Computed values

formula	space group	functional	energy width ΔE of the hyperbolic window [eV]	average interband dielectric loss factor ε″ over the 800–2500 nm band
Ca<sub>2</sub>Au<sub>4</sub>In<sub>3</sub>	Cmce, #64	r²SCAN	0.00	55
BaCa<sub>2</sub>LaPd	P4/mmm, #123	r²SCAN	0.00	28
Sc<sub>6</sub>Pd<sub>5</sub>Au	Cmmm, #65	r²SCAN	0.00	8.5
ThSi2-type yttrium disilicide	-	r²SCAN	0.00	53
SrY<sub>3</sub>Ir<sub>8</sub>	R3m, #160	r²SCAN	0.00	60
Nb12IrAu3	Pmmm	r²SCAN	0.00	70
RuCuZnAl	Pmmm, #47	r²SCAN	0.00	22
Ca<sub>4</sub>ScGa<sub>5</sub>	P4/mmm, #123	r²SCAN	0.00	32
MgRh2In2	P4/mbm	r²SCAN	0.00	21
Sc<sub>2</sub>Sn<sub>5</sub>	Pmmn, #59	r²SCAN	0.00	54
Pd<sub>5</sub>PtAg<sub>4</sub>	P4/mmm, #123	r²SCAN	0.00	29
Zr2NbIn	P4/mmm	r²SCAN	0.00	42